r2SCAN meta-GGA run on RhPd2Cu (space group P4/mmm) finished: bare Drude plasma energy = 6.16 eV, smallest principal Drude plasma energy ħω_p = 5.61 eV, lowest plasmon excitation energy = 7.88 eV, −ε′/ε″ (633 nm) = 0.75, solar absorptance of an opaque sample = 27 %, light transmittance τv of a 10 nm layer = 19 %
r2SCAN meta-GGA run on SrPd2Zn5 (space group Immm) finished: imaginary part of the dielectric constant due to interband transitions at 0.5 eV = 115, imaginary part of the dielectric constant due to interband transitions at 0.75 eV = 73, imaginary part of the dielectric constant due to interband transitions at 1 eV = 41, imaginary part of the dielectric constant due to interband transitions at 1.25 eV = 29, imaginary part of the dielectric constant due to interband transitions at 1.5 eV = 25, imaginary part of the dielectric constant due to interband transitions at 2 eV = 9.9
r2SCAN meta-GGA run on Ca2Sc3S6 (space group C2/m) finished: volume = 21.4 A^3/atom
r2SCAN meta-GGA run on NbV₅Rh₂ (space group P4̄m2, tetragonal) finished: electron occupation of the 4d subshell per niobium atom = 4.4, barycentre of the filled part of the Nb 4d band referenced to the Fermi energy = -2.56 eV, electron occupation of the 3d subshell per vanadium atom = 3.9, barycentre of the filled part of the V 3d band referenced to the Fermi energy = -1.80 eV, electron occupation of the 4d subshell per rhodium atom = 8.2, barycentre of the filled part of the Rh 4d band referenced to the Fermi energy = -3.69 eV
DFT (PBEsol) run on La₇Bi₃N₂ (100) surface (space group Cmmm, orthorhombic), 7.7 Å thick finished: electronic density of states near the Fermi level (within about 0.2 eV) = 0.911 states/eV per atom
PBEsol + SOC run on LaYPd₄Sn₂ (space group P6̄m2, hexagonal) finished: total e–ph coupling constant = 0.41, relative contribution of the three lowest phonon branches to λ = 36 %, superconducting critical temperature Tc = 0.22 K, Tc (anisotropic) = 0.21 K, Tc^McMillan = 0.26 K, critical temperature Tc estimated with the Allen–Dynes equation = 0.26 K
r2SCAN meta-GGA run on La₂Ru₁₂P₇ (space group P6̄, hexagonal) finished: lightness in the CIE L*a*b* color space = 77, colour parameter a* = 0.00, b* = 1, chroma (C*ab) = 1
DFT (PBEsol) run on Cs₄CuAgNb₂S₈ (space group F222, orthorhombic) finished: hole eff. mass (directional harmonic avg.) = 2.136 mₑ, excess enthalpy over a mechanical mixture of Fddd Cs₂AgNbS₄ and Fddd Cs₂CuNbS₄ = 5.250 meV/atom
r²SCAN+U run on BaMnTeO₆ (space group P312, trigonal) finished: shear modulus G = 46.6 GPa, elastic modulus = 122 GPa, Poisson's coefficient ν = 0.30, crystal density = 5.23 g/cm³, K = 98.3 GPa, universal anisotropy = 1.1
r²SCAN+rVV10 with HSE06 band edges run on zinc-blende InAs (space group F-43m), Pb on In's site finished: charge-state transition level (+1/0) referenced to the VBM = 0.42 eV, charge-state transition level (+1/0) under the CBM = 0.00 eV
r²SCAN + SOC run on Ba2VN3 (space group Cmce) finished: intrinsic Seebeck coefficient along the a axis at 900 K = -825 μV/K, intrinsic Sbb(900 K) = 106 μV/K, Seebeck tensor component Scc at 900 K without doping = -253 μV/K
DFT (PBEsol) run on Mo₂S₂SeTe, 2D sheet (remark: doubtful) finished: electron affinity χ = 4.30 eV
DFT (PBEsol) run on Ca₃Zn₃Cd (space group Imm2, orthorhombic) finished: bulk elastic modulus = 37 GPa
PET-OMAD-S (machine-learned potential) run on Zr4PdAu (space group I422), on the lattice of Zr4PdCu finished: minimum optical phonon frequency ω_min at the Γ point (imaginary modes negative) = 64.21 cm^-1
DFT (PBEsol) run on Na₂HgSiS₄ (space group I4̄2m, tetragonal) finished: minimum optical phonon frequency ω_min at the Γ point (imaginary modes negative) = 44.75 cm^-1
HSE06 hybrid DFT run on wurtzite AlN (space group P63mc), Be on Al's site next to Be on Al's site finished: charge-state transition level (-1/-2) referenced to the VBM = 1.89 eV, charge-state transition level (-1/-2) under the CBM = 3.70 eV